crystal & space group & case & method & remark & result \\
\hline
rhombohedral Ac6O12Os & #148 & - & r2SCAN & - & highest phonon frequency 691 cm-1; mean phonon frequency 268 cm-1; Debye temperature of the mean phonon frequency 514 K; widest phonon gap 46 cm-1; zero point energy 49.8 meV/atom; isochoric specific heat at 298 K 0.230 J/(g K) \\
orthorhombic Ca2SnZn2 & #65 & - & r2SCAN & - & unscreened plasma energy of free electrons 5.03 eV; least unscreened plasma energy over polarisations 3.08 eV; lowest plasmon 12.09 eV; plasmonic quality −ε1/ε2 at 633 nm 0.75; sunlight absorbed by an opaque piece 37 %; daylight through a 10 nm film 39 % \\
W7MoSe16 & P-6m2 & electrons & r²SCAN + spin-orbit coupling & The undoped crystal's own electrons and holes change the coefficient by 10 μV/K or more up to 10¹⁸ per cm³ at 900 K, and the second set's often at heavier doping and lower temperature too. Those values hang on the gap, and on giving electrons and holes the same relaxation time. r2SCAN usually makes a gap too narrow. HSE06 gives these bands a gap of 1.40 eV & Seebeck coefficient at 600 K (doping 1e+18 per cm³) -669 μV/K; Seebeck coefficient at 600 K (doping 1e+19 per cm³) -471 μV/K; Seebeck coefficient at 600 K (doping 1e+20 per cm³) -277 μV/K; Seebeck coefficient at 600 K (doping 1e+21 per cm³) -115 μV/K \\
trigonal Hg2MnTe3 & #156 & - & r²SCAN+rVV10 & - & electron mass (in the ab plane) 0.044 m_e; electron mass (along c) 0.093 m_e \\
monoclinic chromium tetraphosphide & #12 & - & r2SCAN & - & formation energy -0.31 eV per atom \\
La2RhZn5 & Cmcm & - & r2SCAN & - & formation energy -0.44 eV per atom \\
rhombohedral BiFeO3 & R3c & start: r²SCAN & G0W0 from r²SCAN & - & band gap by G0W0 from r2SCAN 2.81 eV; least direct gap within one spin by G0W0 from r2SCAN 2.90 eV; splitting of the conduction edge between the spins by G0W0 from r2SCAN 0.00 eV; splitting of the valence edge between the spins by G0W0 from r2SCAN 0.00 eV \\
monoclinic C12H13N5O5 & #4 & - & r²SCAN+rVV10 & - & hole mass (at 2° from c) 4.9 m_e; hole mass (along b) 17 m_e \\
MgPd2Sn & Fm-3m & - & r2SCAN & - & permittivity at 633 nm (ε1) -4.8; permittivity at 633 nm (ε2) 2.1 \\
F-43m CuCl(100) on I-42d ZnGeP2(100), fit 2 & - & - & r²SCAN+rVV10 & - & shortest distance across 2.17 Å \\
trigonal Ni6ScSi6 & #162 & Co_Ni, sublattice concentration 1/18 & r2SCAN & - & density of states within about 0.4 eV of the Fermi level 0.523 states/eV per atom \\
tetragonal IrMgO6Ta & #102 & - & r²SCAN shifted to the HSE06 gap & - & theoretical onset above band gap 0.01 eV; onset of direct absorption at 10 per μm 1.69 eV; direct absorption at 589 nm 6.6 per μm; efficiency of an ideal solar cell 0.5 μm thick by direct absorption 29.6 % \\